Simulation summary

When ZrGe2O6 in P-31m, #162 is calculated with r2SCAN, the cell volume (9 atoms) is 94.41 Å³.

When Ga2NiLi4 in R-3m, #166 is calculated with r2SCAN, the conventional cell volume (hexagonal axes, Z = 3) is 289.8 Å³.

When CdIr2Ba in R-3m, #166 is calculated with PET-OMat-S (machine-learned potential), the unit cell volume (hexagonal axes, 12 atoms) is 323.4 Å³.

When MoHfGe2 in Imm2, #44 is calculated with LDA, the volume of the unit cell (8 atoms) is 138.9 Å³ and the volume per atom is 17.36 Å³.

When Zn3Cd4MgO8 in Pm, #6 is calculated with PBEsol, the unit cell volume is 222.5 Å³, the number of atoms in the cell is 16 and the volume per atom is 13.90 Å³.

When Gd2Ni2Al in Immm is calculated with r2SCAN, the unit cell volume (10 atoms) is 189.3 Å³.

We ran r2SCAN+rVV10 on AgScCs2F6 in Fm-3m, #225 and found that its unit-cell volume is 706.2 Å³ and its number of formula units Z is 4.

When TiNbTa4C3 in P3m1, #156 is calculated with HSE06, the unit-cell volume (Z = 1) is 122.6 Å³ and the volume per atom is 13.62 Å³.

We ran r2SCAN+rVV10 on Sc5Sn3 in P63/mcm and found that its cell volume is 370.7 Å³ and its number of atoms in the cell is 16.

When Mg7B in P-3m1, #164 is calculated with r2SCAN, the volume of the conventional unit cell is 1594 Å³ and the number of formula units Z is 10.

We ran Tersoff (force field) on GeSi3 in Imm2, #44 and found that its unit cell volume is 330.3 Å³ and its number of atoms in the cell is 16.

We ran PBE on Ag2Ca3 in P4/mbm, #127 and found that its unit cell volume (Z = 2) is 292.5 Å³ and its volume per atom is 29.25 Å³.

When alpha-Fe2O3 in R-3c is calculated with r2SCAN+U, the conventional cell volume (hexagonal axes) is 304.2 Å³ and the number of formula units Z is 6.

When pyrite cobalt disulphide is calculated with vdW-DF-cx, the unit cell volume is 160.6 Å³ and the number of atoms in the cell is 12.

When AgRb3I4 in P-42_1c, #114 is calculated with r2SCAN+rVV10, the unit cell volume (16 atoms) is 638.9 Å³.

When TaLiSe3 in R3c, #161 is calculated with MACE-MPA-0 (machine-learned potential), the volume of the unit cell (hexagonal axes, 30 atoms) is 672.1 Å³ and the volume per atom is 22.40 Å³.

When PbWO4 (lead tungsten oxide) in Cmcm, #63 is calculated with optB88-vdW, the cell volume (24 atoms) is 338.4 Å³.

When WNb2HTe6 in Cm, #8 is calculated with r2SCAN, the unit cell volume (20 atoms) is 504.2 Å³.

When SmScSi in I4/mmm is calculated with PET-OMat-S (machine-learned potential), the cell volume V is 285.7 Å³, the number of atoms in the cell is 12 and the volume per atom is 23.81 Å³.

When Hf8Pd in I4/mmm is calculated with r2SCAN+SOC, the conventional cell volume (18 atoms) is 382.0 Å³ and the volume per atom is 21.22 Å³.

When Nd3PbN in Pm-3m is calculated with r2SCAN, the cell volume V (5 atoms) is 130.2 Å³.

We ran BLYP on VMg2BiO6 in Pnma, #62 and found that its unit cell volume is 565.2 Å³ and its number of formula units Z is 4.

We ran r2SCAN+U on CrAlCoO4 in Imma, #74 and found that its conventional cell volume is 278.6 Å³ and its number of atoms in the cell is 28.

We ran LDA on YAlO3 in P3m1, #156 and found that its volume of the unit cell is 57.16 Å³, its number of formula units Z is 1 and its volume per atom is 11.43 Å³.

We ran PBE on Al3Ga2InAs6 in P31m, #157 and found that its unit cell volume (Z = 1) is 294.1 Å³ and its volume per atom is 24.51 Å³.

When Ni4MgSb2 in R-3m, #166 is calculated with r2SCAN, the conventional cell volume (hexagonal axes, Z = 3) is 335.8 Å³.

We ran r2SCAN on SnTiCa2Si2O10 in P-1, #2 and found that its volume of the conventional unit cell (Z = 1) is 189.9 Å³.

We ran PBEsol on AgGeSb in F-43m, #216 and found that its conventional cell volume is 274.1 Å³, its number of formula units Z is 4 and its volume per atom is 22.84 Å³.

When YTaO4 (yttrium orthotantalate) in P2_1, #4 is calculated with PBE, the conventional cell volume is 145.9 Å³, the number of atoms in the cell is 12 and the volume per atom is 12.16 Å³.

We ran HSE06+D3(BJ) on C3H6N2S in P2_1/c, #14 and found that its conventional cell volume (96 atoms) is 898.7 Å³.

When AlPdTi in P6_3/mmc, #194 is calculated with HSE06, the cell volume (Z = 2) is 90.89 Å³.

When γ-cadmium dihydroxide is calculated with r2SCAN+D4, the unit cell volume (20 atoms) is 197.0 Å³.